Sr2PdZn2 (C2/m) by r2SCAN meta-GGA -> states at the Fermi level per eV per atom of its element (Sr 4d) 0.74, states at the Fermi level per eV per atom of its element (Pd 4d) 0.13, states at the Fermi level per eV per atom of its element (Zn 3d) 0.006
TaFe4Cu (F-43m) by r2SCAN meta-GGA -> states at the Fermi level per eV per atom of its element (Ta 5d) 0.93, states at the Fermi level per eV per atom of its element (Fe 3d) 1.25, states at the Fermi level per eV per atom of its element (Cu 3d) 0.36
δ-In3Cu7 by r2SCAN meta-GGA -> states at the Fermi level per eV per atom of its element (Cu 3d) 0.074, states at the Fermi level per eV per atom of its element (In 5s) 0.072, states at the Fermi level per eV per atom of its element (In 5p) 0.33
SnNi2Mg3 (Fd-3m) by r2SCAN meta-GGA -> states at the Fermi level per eV per atom of its element (Ni 3d) 0.60, states at the Fermi level per eV per atom of its element (Sn 5s) 0.040, states at the Fermi level per eV per atom of its element (Sn 5p) 0.66
AuPtLaSr (Amm2) by r2SCAN meta-GGA -> states at the Fermi level per eV per atom of its element (Sr 4d) 0.55, states at the Fermi level per eV per atom of its element (La 5d) 1.22, states at the Fermi level per eV per atom of its element (La 4f) 0.11, states at the Fermi level per eV per atom of its element (Pt 5d) 0.13, states at the Fermi level per eV per atom of its element (Au 5d) 0.048
Sc4GeAsSe2 (P2/m) by r2SCAN meta-GGA -> states at the Fermi level per eV per atom of its element (Sc 3d) 0.42, states at the Fermi level per eV per atom of its element (Ge 4s) 0.001, states at the Fermi level per eV per atom of its element (Ge 4p) 0.075, states at the Fermi level per eV per atom of its element (As 4s) 0.002, states at the Fermi level per eV per atom of its element (As 4p) 0.049, states at the Fermi level per eV per atom of its element (Se 4p) 0.046
In6AgLa (P4/mmm) by r2SCAN meta-GGA -> states at the Fermi level per eV per atom of its element (La 5d) 0.42, states at the Fermi level per eV per atom of its element (La 4f) 0.21, states at the Fermi level per eV per atom of its element (Ag 4d) 0.021, states at the Fermi level per eV per atom of its element (In 5s) 0.068, states at the Fermi level per eV per atom of its element (In 5p) 0.18
Ni2SrGe2 (I4/mmm) by r2SCAN meta-GGA -> states at the Fermi level per eV per atom of its element (Sr 4d) 0.41, states at the Fermi level per eV per atom of its element (Ni 3d) 0.69, states at the Fermi level per eV per atom of its element (Ge 4s) 0.044, states at the Fermi level per eV per atom of its element (Ge 4p) 0.43
SnAu4La2Sb (P-3m1) by r2SCAN meta-GGA -> states at the Fermi level per eV per atom of its element (Sb 5p) 0.36
Sn3PtCa2 (Cm) by r2SCAN meta-GGA -> states at the Fermi level per eV per atom of its element (Ca 3d) 0.33, states at the Fermi level per eV per atom of its element (Pt 5d) 0.19, states at the Fermi level per eV per atom of its element (Sn 5s) 0.062, states at the Fermi level per eV per atom of its element (Sn 5p) 0.40
Ti5Ru6Sn (Immm) by r2SCAN meta-GGA -> states at the Fermi level per eV per atom of its element (Ti 3d) 0.14, states at the Fermi level per eV per atom of its element (Ru 4d) 0.047, states at the Fermi level per eV per atom of its element (Sn 5s) 0.003, states at the Fermi level per eV per atom of its element (Sn 5p) 0.13
La3Ni2Sn4 (C2/m) by r2SCAN meta-GGA -> states at the Fermi level per eV per atom of its element (La 5d) 0.79, states at the Fermi level per eV per atom of its element (La 4f) 0.067, states at the Fermi level per eV per atom of its element (Ni 3d) 0.90, states at the Fermi level per eV per atom of its element (Sn 5s) 0.021, states at the Fermi level per eV per atom of its element (Sn 5p) 0.36